With vdW-DF3-opt2, we obtain for Sc6C2N in C2/m (lattice parameters set to Y6C2N values) a density of states within about 0.2 eV of the Fermi level of 1.268 states/eV per atom.
Calculations on B19 VPt in Pmma with r2SCAN + SOC yield an orbital moments (spins along c, V) of 0.020 μB.
Calculations on V4GeSiC2 in P-6m2 with r2SCAN yield a states at the Fermi level per eV per atom of its element (V 3d) of 0.99, a states at the Fermi level per eV per atom of its element (Ge 4s) of 0.052, a states at the Fermi level per eV per atom of its element (Ge 4p) of 0.17, a states at the Fermi level per eV per atom of its element (Si 3p) of 0.18 and a states at the Fermi level per eV per atom of its element (C 2p) of 0.060.
Calculations on conduction electrons in Mg2Rh5GeB2 in P4/mbm with r2SCAN + SOC (remark: The undoped crystal's own electrons and holes change the coefficient by 10 μV/K or more up to 10²¹ per cm³ at 300 K, up to 10²¹ at 600 K and up to 10²¹ at 900 K, and the second set's often at heavier doping and lower temperature too. Those values, of which some even have their sign reversed, hang on the overlap, and on giving electrons and holes the same relaxation time. r2SCAN can close a real gap) yield a Seebeck coefficient at 300 K (doping 1e+18 per cm³) of 22 μV/K, a Seebeck coefficient at 300 K (doping 1e+19 per cm³) of 22 μV/K, a Seebeck coefficient at 300 K (doping 1e+20 per cm³) of 22 μV/K and a Seebeck coefficient at 300 K (doping 1e+21 per cm³) of 9 μV/K.
Calculations on Sn3Se2S in Immm with r2SCAN+rVV10 yield a field gradient Vzz (Se) of -1.18 ×10²¹ V/m², a field gradient Vzz (S) of 1.02 ×10²¹ V/m², a quadrupole coupling size (S) of 1.71 MHz and a highest NQR line (S) of 0.857 MHz.
Calculations on Cs3K2NpF9 in P-3m1 with r2SCAN+U yield an energy above hull of 35 meV/atom and a density of 4.25 g/cm³.
With r2SCAN, we obtain for CuAl5 in P4/mmm a permittivity at 633 nm (ε1) of -30 and a permittivity at 633 nm (ε2) of 38.
Calculations on Cd3BeTe4 in I-42m with an optimally tuned hybrid with spin-orbit coupling yield a computed band gap of 2.32 eV.
With r2SCAN+rVV10, we obtain for P-4m2 AlInAs2(100) [zincblende (110)] on F-43m CuBr(110) a work of separation of 0.97 J/m², a shortest distance across of 2.28 Å and an interface dipole of 0.19 eV.
Calculations on TlBi2 in P6/mmm with PBEsol + SOC yield a resistivity rise at 300 K of 0.34 % per K, a resistivity at 77 K of 11 μΩ cm, a resistivity of 8nm wire along best of three axes at 300 K of 47 μΩ cm, a current weighted mean free path at 300 K of 2.9 nm, a Drude lifetime at 300 K of 2.7 fs and an electronic thermal conductivity by Wiedemann Franz at 300 K of 16 W/(m K).
Calculations on a random substitutional alloy of Ga1.792Al0.208O3 in R-3c with r2SCAN yield a mixing energy of 4.1 meV/atom, an interaction parameter of 0.110 eV per shared site, a density of 6.23 g/cm³ and a volume above Vegard's law of 0.1 %.
Calculations on YZrZn2 in P4/mmm with r2SCAN (remark: metallic, and in good metals electrons carry most of the heat) yield an electronic thermal conductivity by Wiedemann Franz at 300 K of 13 W/(m K), a bulk over shear modulus of 2.20, a longitudinal sound speed of 4.59 km/s, a transverse sound speed of 2.44 km/s, a mean sound speed of 2.73 km/s, a Debye temperature of 298 K and a minimum lattice thermal conductivity of 0.71 W/(m K).
Calculations on Ca2Pd6BiSb in C2/m with r2SCAN yield a states at the Fermi level of 0.27 per eV per atom.
Calculations on Y4NiRh3 in Pm with r2SCAN yield a shear modulus of 30 GPa and a Young's modulus of 82 GPa.
Calculations on Y2CoB10 in Pbam with r2SCAN yield an elastic constant (C11) of 367 GPa, an elastic constant (C12) of 162 GPa, an elastic constant (C13) of 49.0 GPa, an elastic constant (C22) of 378 GPa, an elastic constant (C23) of 44.5 GPa and an elastic constant (C33) of 493 GPa.
Calculations on GdVO4 in I41/amd (-2.4% uniaxial strain along [001]) with HSE06 yield a computed band gap of 4.51 eV.
Calculations on Rb2NaInP2 in Ibam with r2SCAN+rVV10 yield an electron density of states mass of 0.19 m_e, an effective density of conduction states at 300 K of 2.1e+18 per cm³, a distance to the next conduction band of 0.39 eV, a hole mass of 1.3 m_e, a hole density of states mass of 1.9 m_e and an effective density of valence states at 300 K of 6.5e+19 per cm³.
With r2SCAN+U, we obtain for Bi2ZnFeO6 in R3 an elastic constant (C11) of 227 GPa, an elastic constant (C12) of 128 GPa, an elastic constant (C13) of 66.9 GPa, an elastic constant (C33) of 143 GPa, an elastic constant (C44) of 42.4 GPa and an elastic constant (C14) of 12.3 GPa.
Calculations on CoNiGa2 in Cmcm with r2SCAN yield a colour CIELAB (L*) of 71, a colour CIELAB (a*) of -2, a colour CIELAB (b*) of -1 and a colour CIELAB (C*) of 2.
Calculations on SrMg2MnSe4 in Cmcm with HSE06 yield a computed least direct gap of 2.88 eV.
With r2SCAN, we obtain for Ti9In3O2 in C2 a field gradient Vzz (O) of 0.93 ×10²¹ V/m², a field gradient's asymmetry (O) of 0.46, a quadrupole coupling size (O) of 0.578 MHz and a highest NQR line (O) of 0.167 MHz.
With r2SCAN + SOC, we obtain for holes in BaLaCuTeSe2 in Cmcm (remark: The undoped crystal's own electrons and holes change the coefficient by 10 μV/K or more up to 10¹⁸ per cm³ at 900 K, and the second set's often at heavier doping and lower temperature too. Those values hang on the gap, and on giving electrons and holes the same relaxation time. r2SCAN usually makes a gap too narrow. HSE06 gives these bands a gap of 1.56 eV) a Seebeck coefficient at 900 K (doping 1e+18 per cm³) of 652 μV/K, a Seebeck coefficient at 900 K (doping 1e+19 per cm³) of 467 μV/K, a Seebeck coefficient at 900 K (doping 1e+20 per cm³) of 275 μV/K and a Seebeck coefficient at 900 K (doping 1e+21 per cm³) of 116 μV/K.
Calculations on InAl2Br8 in C2/m with HSE06 yield a computed least direct gap of 0.99 eV.
With r2SCAN with HSE06 band edges, we obtain for a barium vacancy (V_{Ba}) in rock-salt BaO in Fm-3m a transition level above valence band (-1/-2) of 0.76 eV and a transition level below conduction band (-1/-2) of 2.57 eV.
Calculations on a film of tetragonal InGaP2(001) [zincblende (100)] on rhombohedral Cs2O(10-14) with r2SCAN+rVV10 yield a shortest distance across of 1.79 Å.
With GAM, we obtain for Nb2Re2Se5Te3 in P3m1 (on the lattice of Pt2Re2Se5Te3) a density of states within about 0.4 eV of the Fermi level of 0.700 states/eV per atom and a spin polarisation near the Fermi level of 4.09 %.
With r2SCAN+rVV10, we obtain for PdBiSb in P4/nmm a field gradient Vzz (Pd) of 0.54 ×10²¹ V/m², a field gradient's asymmetry (Pd) of 0.00, a quadrupole coupling size (Pd) of 8.58 MHz, a highest NQR line (Pd) of 2.57 MHz, a field gradient Vzz (Bi) of 17.6 ×10²¹ V/m² and a field gradient's asymmetry (Bi) of 0.00.
Calculations on LaAlUO6 in P-31c with HSE06 yield a computed band gap of 3.74 eV.
With r2SCAN, we obtain for La3GaSi2 in Pnma a plasma frequency of 1.23 eV, a rms Fermi velocity of 1.63 ×10⁵ m/s, a resistivity times mean free path of 58.0 ×10⁻¹⁶ Ω m², a lowest plasma frequency of 0.87 eV, a highest plasma frequency of 1.57 eV and a resistivity times mean free path along best axis of 35.5 ×10⁻¹⁶ Ω m².
Calculations on BaRu2Xe5F22 in Fmmm with r2SCAN shifted to the HSE06 gap yield a refractive index at 589 nm (along a) of 1.60, a refractive index at 589 nm (along b) of 1.83 and a refractive index at 589 nm (along c) of 1.70.
Calculations on MgIr2Si in Cmcm with r2SCAN yield a states at Fermi level with spin-orbit coupling of 0.59 per eV per atom and a cohesive energy with spin-orbit coupling of 5.36 eV/atom.
With r2SCAN shifted to the HSE06 gap, we obtain for CaCd3F8 in Pm-3m a refractive index at long wavelengths of 1.56, an electronic permittivity of 2.42, a refractive index at 589 nm of 1.57, a Abbe number of 73, an onset of direct absorption at 1 per μm of 6.64 eV and a computed onset above band gap of 0.87 eV.